{"compound": "monoclinic Cd₂ZnSe₂Te", "space_group": "Cm", "method": "MACE-MPA-0 (machine-learned potential)", "conventional cell volume [Å³]": 361.9, "number of atoms in the cell": 12}
{"compound": "Mg2CdZnTe4", "space_group": "C2", "method": "PBEsol+D3", "cell volume V [Å³]": 997.6, "number of atoms in the cell": 32}
{"compound": "tetragonal Zr₂MnPd", "space_group": "P4/mmm", "method": "r²SCAN", "volume of the conventional unit cell (4 atoms) [Å³]": 74.48}
{"compound": "SiGeS4O12", "space_group": "P-1", "method": "SevenNet-l3i5 (machine-learned potential)", "unit cell volume (18 atoms) [Å³]": 245.2}
{"compound": "orthorhombic Hf₄CoCu₃", "space_group": "Pmm2", "method": "PBEsol", "cell volume V (8 atoms) [Å³]": 129.4}
{"compound": "TiAlC2", "space_group": "P4/mmm", "method": "HSE06", "cell volume (4 atoms) [Å³]": 39.49}
{"compound": "Ti2CN", "space_group": "P4/mmm", "method": "GFN1-xTB (tight binding)", "unit-cell volume (Z = 1) [Å³]": 38.06, "volume per atom [Å³]": 9.515}
{"compound": "Ba3Co(CN)3", "space_group": "R-3c", "method": "r²SCAN", "volume of the conventional unit cell (hexagonal axes) [Å³]": 1244, "number of formula units Z": 6}
{"compound": "Nb2Mn", "space_group": "I4/mcm", "method": "HISS", "unit cell volume (12 atoms) [Å³]": 209.6}
{"compound": "Au3Ag2In2Sn3", "space_group": "C2/m", "method": "PBE", "cell volume (Z = 2) [Å³]": 483.8}
{"compound": "rhombohedral Gd₇Pt₆Bi₇", "space_group": "R3", "method": "r²SCAN", "cell volume (hexagonal axes, Z = 3) [Å³]": 1584}
{"compound": "InAlB2P4", "space_group": "P3m1", "method": "SCAN+rVV10", "unit cell volume (8 atoms) [Å³]": 134.4}
{"compound": "orthorhombic MgH(BH₄)", "space_group": "F222", "method": "r²SCAN", "cell volume V (56 atoms) [Å³]": 794.1}
{"compound": "monoclinic ZrO₂", "space_group": "P2₁/c", "method": "rigid-ion Morse (force field)", "volume of the unit cell (12 atoms) [Å³]": 141.6}
{"compound": "monoclinic Co₃Hf₂F₁₅", "space_group": "P2/m", "method": "r2SCAN+U", "volume of the conventional unit cell (20 atoms) [Å³]": 330.8}
{"compound": "orthorhombic BeHg₂S₃", "space_group": "Imm2", "method": "PET-OMat-S (machine-learned potential)", "unit cell volume [Å³]": 263.4, "number of formula units Z": 2, "volume per atom [Å³]": 21.95}